First-principles data

With DFT-r2SCAN, we obtain for ThRh3C (space group Pm-3m) a cell volume per atom of 15 Å³/atom.
With r2SCAN+rVV10, we obtain for Rh5AgIn6 intermetallic (space group Pmmm) a cell volume per atom of 17 Å³/atom.
Calculations on Fr2SnBrCl5 (space group I4mm) with r2SCAN+rVV10 yield a cell volume per atom of 32 Å³/atom.
With DFT-r2SCAN, we obtain for the thallium cadmium ruthenium oxide Tl2CdRuO6 (space group R3) a cell volume per atom of 13 Å³/atom.
Calculations on beta-HfMo2O8 (space group C2/c) with MACE-MPA-0 (machine-learned potential) yield a cell volume per atom of 14 Å³/atom.
With DFT-r2SCAN, we obtain for the bismuth vanadium oxide Bi4V2O11 (space group P-1) a cell volume per atom of 15 Å³/atom.
With DFT-HSE06, we obtain for the tungsten aluminum indium oxide W2AlInO8 (space group Cm) a cell volume per atom of 11 Å³/atom.
With PET-OMAD-S (machine-learned potential), we obtain for LaRh2B2N (space group I4/mmm) a cell volume per atom of 12 Å³/atom.
With HISS, we obtain for CdRhNiSn intermetallic (space group F-43m) a cell volume per atom of 15 Å³/atom.
With DFT-PBEsol, we obtain for Co5PdGe3 (space group Amm2) a cell volume per atom of 12 Å³/atom.
Calculations on OsPd5 intermetallic (space group Cmmm) with DFT-HSE06 yield a cell volume per atom of 15 Å³/atom.
Calculations on the thallium indium sulfide Tl3InS3 (space group P21/m) with r2SCAN+rVV10 yield a cell volume per atom of 27 Å³/atom.